First-principles data

We ran DFT-r2SCAN on Ru2 Sc8 Zn1 [Imm2, orthorhombic] and found that its elastic constant C11 is 110 GPa, its elastic constant C12 is 61.2 GPa, its elastic constant C13 is 62.0 GPa, its elastic constant C22 is 125 GPa, its elastic constant C23 is 65.2 GPa and its elastic constant C33 is 130 GPa.